First-principles data

At the DFT-r2SCAN level, RhNb (P4/mmm) shows a states at the Fermi level of 0.79 per eV per atom.

At the DFT-r2SCAN level, V2CrRh (P4/mmm) shows a states at the Fermi level of 0.66 per eV per atom.

At the DFT-r2SCAN level, Cu4Pd4La3 (Immm) shows a states at the Fermi level of 0.43 per eV per atom.

According to DFT-r2SCAN, Co2ThP2 (P4/nmm) has a states at the Fermi level of 0.29 per eV per atom.

According to DFT-r2SCAN, Ba2Ca3Au4 (P21/c) has a states at the Fermi level of 0.54 per eV per atom.

According to DFT-r2SCAN, NiMo5Ta6 (Immm) has a states at the Fermi level of 0.54 per eV per atom.

According to DFT-r2SCAN, Au4CuMg2La (R-3m) has a states at the Fermi level of 0.42 per eV per atom.

According to DFT-r2SCAN, MnV8 (I4/mmm) has a states at the Fermi level of 1.34 per eV per atom.

At the r²SCAN+rVV10 level, Zr2YGdSb2 (I4mm) shows a states at the Fermi level of 0.67 per eV per atom.

According to DFT-r2SCAN, MoNb (Pm-3m) has a states at the Fermi level of 0.55 per eV per atom.

According to DFT-r2SCAN, Ga5CoHo (P4/mmm) has a states at the Fermi level of 0.25 per eV per atom.

According to DFT-r2SCAN, In2Ag5O6 (P-31m) has a states at the Fermi level of 0.45 per eV per atom.

At the DFT-r2SCAN level, Ga2Pd8Mg (C2/m) shows a states at the Fermi level of 0.35 per eV per atom.

At the DFT-r2SCAN level, Pt3Mg2Ge (P6_3/mmc) shows a states at the Fermi level of 0.31 per eV per atom.

According to DFT-r2SCAN, Rh6ZnGa5 (Cmmm) has a states at the Fermi level of 0.16 per eV per atom.

At the DFT-r2SCAN level, ZrHf3As4 (P3m1) shows a states at the Fermi level of 0.30 per eV per atom.

At the DFT-r2SCAN level, dirhodium phosphide (Fm-3m) shows a states at the Fermi level of 0.30 per eV per atom.

At the DFT-r2SCAN level, MgGaSi (Pnma) shows a states at the Fermi level of 0.26 per eV per atom.

According to DFT-r2SCAN, Ag10SrBa (Pmmm) has a states at the Fermi level of 0.40 per eV per atom.

According to DFT-r2SCAN, SnV3N (Cmcm) has a states at the Fermi level of 0.48 per eV per atom.

According to DFT-r2SCAN, palladium (Fm-3m) has a states at the Fermi level of 1.38 per eV per atom.

According to DFT-r2SCAN, AlW2V2 (C2/m) has a states at the Fermi level of 0.57 per eV per atom.

According to DFT-r2SCAN, Sn8CoCa2 (P4/mmm) has a states at the Fermi level of 0.32 per eV per atom.

At the DFT-r2SCAN level, CaAg8Zn4 (I4/mmm) shows a states at the Fermi level of 0.33 per eV per atom.